First-principles data

compound	symmetry	system	method	remark	formation enthalpy [eV]
Ba4O12TiZr3	I4mm, tetragonal	neutral Ba vacancy, barium chemical potential at its upper limit	r²SCAN	-	9.25
vulcanite CuTe	Pmmn	neutral Cu vacancy, Cu-rich	r²SCAN+rVV10	-	0.39
ScZrSi	P4/nmm	neutral O interstitial, 24-atom cell, from the pure elements	MACE-MPA-0 (machine-learned potential)	-	-4.39
AsSr	Immm, orthorhombic	neutral As self-interstitial, in the strontium-rich limit, using a cell of 32 atoms	GGA-PBEsol	-	1.83
Ti3Cr2C2N3	R-3m	neutral Cr vacancy, 40-atom cell, from the pure elements	GGA-PBEsol	-	2.41
Mo2Si3Ti3	Amm2, orthorhombic	neutral Si vacancy (site 3 of 4), 32 atoms per supercell, pure elements as reference	PET-OMat-S (machine-learned potential)	-	3.45
CsRhSe2	P-3m1, trigonal	neutral Cs vacancy, 36 atoms per supercell, pure elements as reference	vdW-DF-cx	doubtful: it includes the strain energy of another functional's geometry	1.79
TiCoAs	Pnma	neutral As vacancy, As-rich	r²SCAN	-	4.02
Al4Co2CuRu	R-3m, rhombohedral	neutral Al vacancy (next to 4 Co, 3 Cu and 1 Ru), 32 atoms per supercell, pure elements as reference	HSE06	doubtful: it includes the strain energy of another functional's geometry	2.56
Al5CuTa2	P4/mmm, tetragonal	neutral Al vacancy (next to 6 Al, 2 Cu and 4 Ta), 32 atoms per supercell, pure elements as reference	GGA-PBEsol	-	2.98
CCr2Hf4N5	P-3m1, trigonal	neutral Hf vacancy (next to 3 C and 3 N), 48 atoms per supercell, pure elements as reference	r²SCAN	-	4.12
BiK3Se3	P2_13, cubic	neutral Bi vacancy, bismuth chemical potential at its upper limit	r²SCAN+rVV10	-	2.70
MoPdSe6Zr	Cm, monoclinic	neutral Se vacancy (site 1 of 6), 27 atoms per supercell, pure elements as reference	r²SCAN+SOC	doubtful: it includes the strain energy of another functional's geometry	1.12
Ag2Ge2Pr	I4/mmm, tetragonal	neutral Ge vacancy, germanium chemical potential at its upper limit	r²SCAN	-	1.27
Ba2CaFeO6	Fm-3m, cubic	neutral O vacancy, 30 atoms per supercell, pure elements as reference	r²SCAN	-	0.15
GaNb4Ni	P4/mcc, tetragonal	neutral Nb vacancy, 24 atoms per supercell, pure elements as reference	LDA	doubtful: it includes the strain energy of another functional's geometry	3.76
CaGePt2Si	P4/nmm, tetragonal	neutral antisite Pt on the Si sublattice, 30 atoms per supercell, pure elements as reference	HSE06	doubtful: it includes the strain energy of another functional's geometry	1.37
S8SnTaW2	-	neutral S vacancy (next to 2 Sn and 1 W) in a sheet, 36 atoms per supercell, pure elements as reference	optPBE-vdW	doubtful: it includes the strain energy of another functional's geometry	0.91
Nb4AsP3	Pmm2	neutral Nb vacancy (site 6 of 6), 32-atom cell, from the pure elements	HSE06	doubtful: it includes the strain energy of another functional's geometry	5.14
Pd3Te4	C2/m, monoclinic	neutral Pd vacancy (7-fold site), in the palladium-rich limit, using a cell of 28 atoms	PET-OMat-S (machine-learned potential)	-	1.09
Be12Pd	I4/mmm	neutral Be vacancy (site 2 of 3), 52-atom cell, Be-rich	SevenNet-0 (machine-learned potential)	-	0.28
thenardite-type Ag2O4S	-	neutral O vacancy, oxygen chemical potential at its upper limit	r²SCAN	-	2.57
ScAlN2	Pm	neutral N vacancy (site 5 of 8), 32-atom cell, from the pure elements	PET-OMat-S (machine-learned potential)	-	4.11
Bi2CsMg2Rb	P4mm, tetragonal	neutral Bi vacancy (site 1 of 2), 24 atoms per supercell, pure elements as reference	GGA-PBEsol	doubtful	2.85